Simulation summary

With HSEsol, we obtain for Al<sub>7</sub>Ga<sub>2</sub>As<sub>9</sub> (space group P6<sub>3</sub>cm) a total magnetic moment of 0.00 μB/formula unit. With r²SCAN+SOC, we obtain for Fe<sub>3</sub>V (space group Pm-3m) (remark: doubtful; another spin order may be lower) a total magnetic moment of 4.76 μB per formula unit. Calculations on URuIn5 (space group P4/mmm, No. 123) with HSE06 (remark: not the ground state) yield a magnetic moment of 2.87 μB per formula unit. With r²SCANh, we obtain for RbHf<sub>6</sub>C<sub>2</sub>N<sub>4</sub>F<sub>21</sub> (space group Cm) a net moment of 0.00 μB/formula unit. With PBE, we obtain for chalcopyrite BeGeN<sub>2</sub> a magnetic moment of 0.00 μB per formula unit. Calculations on Cs3Sb2Te3 (space group R3) with r²SCAN+rVV10 yield a net magnetic moment of 0.00 μB/formula unit. Calculations on TaTi<sub>2</sub>O<sub>6</sub> (space group C2/m) with r²SCAN+U yield a total spin moment of 0.00 μB per formula unit. Calculations on AgGeAsSe<sub>3</sub> (space group Cc) with r2SCAN yield a net moment per formula unit of 0.00 μB. Calculations on bismuth monoselenide (BiSe) (space group P-3m1) with r²SCAN+D4 yield a total spin moment per formula unit of 0.00 μB. With r2SCAN, we obtain for PaGeTe (space group P4/nmm) a magnetic moment per formula unit of 0.00 μB. Calculations on antiperovskite rubidium auride oxide (space group Pm-3m) with HSE06 yield a magnetic moment of 0.00 μB/formula unit. Calculations on GaPt<sub>9</sub>Cr<sub>2</sub> (space group P4/mmm) with r2SCAN yield a total magnetic moment of 5.94 μB per formula unit. Calculations on Cs<sub>2</sub>TeBr<sub>2</sub>F<sub>4</sub> (space group P-1) with r2SCAN yield a magnetic moment per formula unit of 0.00 μB. With r2SCAN, we obtain for CdCoGe (space group P4/nmm) a magnetic moment per formula unit of 0.67 μB. With r2SCAN, we obtain for ScCu<sub>3</sub>K<sub>2</sub>O<sub>6</sub> (space group R-3m) a net moment per formula unit of 0.00 μB. With r²SCAN+rVV10, we obtain for PuH<sub>2</sub>Br (space group R-3m) a net moment per formula unit of 0.00 μB.